Calculated properties

LuNiCd4 [Cmcm]
functional: r2SCAN meta-GGA
volume of the conventional unit cell (Z = 4): 490.3 Å³

Nb2TiHfSi4 [Pm, No. 6]
functional: PET-OMAD-S (machine-learned potential)
volume of the conventional unit cell (8 atoms): 122.7 Å³

NbZnOCl4 [Cm, No. 8]
functional: r2SCAN+D4
volume of the conventional unit cell (28 atoms): 617.4 Å³

TiHfSrBaO6 [Cm, No. 8]
functional: PW91
volume of the conventional unit cell: 271.4 Å³
number of formula units Z: 2

Pt7Mg [Fm-3m, No. 225]
functional: r2SCAN meta-GGA
volume of the conventional unit cell (Z = 4): 487.0 Å³

AlCuAg [Imma, No. 74]
functional: r2SCAN meta-GGA
volume of the conventional unit cell (Z = 4): 174.2 Å³
volume per atom: 14.52 Å³

Au2Ni [I4/mmm, No. 139]
functional: DFT (PBEsol)
volume of the conventional unit cell (6 atoms): 88.66 Å³

Al9Co3Y2 [Cmcm, No. 63]
functional: r2SCAN meta-GGA
volume of the conventional unit cell (Z = 4): 868.6 Å³

ThCaF6 [I213, No. 199]
functional: r2SCAN meta-GGA
volume of the conventional unit cell: 919.0 Å³
number of formula units Z: 8
volume per atom: 14.36 Å³

IF (iodine(I) fluoride) [Cmcm, No. 63]
functional: rVV10
remark: doubtful: it relaxed to a cell whose proportions differ from the given one's by over 8%
volume of the conventional unit cell (Z = 4): 218.6 Å³

KLi2Sb [Amm2]
functional: CAM-B3LYP
volume of the conventional unit cell (Z = 2): 236.8 Å³

D019 Ir3W
functional: DFT (PBEsol)
volume of the conventional unit cell: 114.3 Å³
number of formula units Z: 2

WZ indium(III) phosphide
functional: DFT-LDA
volume of the conventional unit cell: 98.28 Å³
number of atoms in the cell: 4

MgMnGe [P4/nmm]
functional: r2SCAN meta-GGA
volume of the conventional unit cell: 105.2 Å³
number of atoms in the cell: 6

TaTiC2 [R-3m, No. 166]
functional: DFT (PBE)
volume of the conventional unit cell (hexagonal axes): 128.5 Å³
number of formula units Z: 3

Ti3Nb2 [I4/mmm]
functional: DFT (PBEsol)
volume of the conventional unit cell (Z = 2): 168.2 Å³
volume per atom: 16.82 Å³

ZrSc2S3 [P63/mmc, No. 194]
functional: r2SCAN meta-GGA
volume of the conventional unit cell: 212.9 Å³
number of formula units Z: 2

Al3Cr8B [P422, No. 89]
functional: DFT (PBEsol)
volume of the conventional unit cell (Z = 1): 141.1 Å³

Heusler GaRu2Ti [Fm-3m, No. 225]
functional: SevenNet-0 (machine-learned potential)
volume of the conventional unit cell: 228.2 Å³
number of atoms in the cell: 16
volume per atom: 14.26 Å³

Cd7ZnS2Se4Te2 [Imm2, No. 44]
functional: HSE06 hybrid DFT
volume of the conventional unit cell: 922.2 Å³
number of formula units Z: 2

GaTlSSe [P63mc, No. 186]
functional: PET-MAD-S 1.6+D3(BJ) (machine-learned potential)
volume of the conventional unit cell: 207.0 Å³
number of formula units Z: 2

La2Na4Br9 [P-3c1, No. 165]
functional: r2SCAN+rVV10
volume of the conventional unit cell: 951.3 Å³
number of atoms in the cell: 30

Sn2TiS5Se [P3m1, No. 156]
functional: MACE-MPA-0+D3(BJ) (machine-learned potential)
volume of the conventional unit cell (Z = 1): 195.6 Å³

SrLaO4 [C2/m]
functional: optB88-vdW
volume of the conventional unit cell (Z = 4): 388.8 Å³

Ta2SSe3 [R3m, No. 160]
functional: PBE+D3(BJ)
volume of the conventional unit cell (hexagonal axes): 740.7 Å³
number of formula units Z: 6

Ge2SeS [P21/m, No. 11]
functional: r2SCAN+rVV10
volume of the conventional unit cell: 178.9 Å³
number of formula units Z: 2

Cs2PtI6 [Fm-3m]
functional: DFT (PBE)
volume of the conventional unit cell (36 atoms): 1501 Å³

CdCl2-type nickel dichloride
functional: PBE+D3(BJ)
volume of the conventional unit cell (hexagonal axes, Z = 3): 175.9 Å³

Ir5Mo [Cmmm, No. 65]
functional: r2SCAN meta-GGA
volume of the conventional unit cell (Z = 2): 172.5 Å³
volume per atom: 14.37 Å³

Hg2AlF5·2H2O [I4cm, No. 108]
functional: r2SCAN+rVV10
volume of the conventional unit cell (Z = 4): 617.1 Å³

AuNiCaSi2 [I-4m2, No. 119]
functional: PET-OMat-S (machine-learned potential)
volume of the conventional unit cell: 172.3 Å³
number of formula units Z: 2

Bi2YNa3 [Pmn21, No. 31]
functional: r2SCAN+rVV10
volume of the conventional unit cell (Z = 2): 350.4 Å³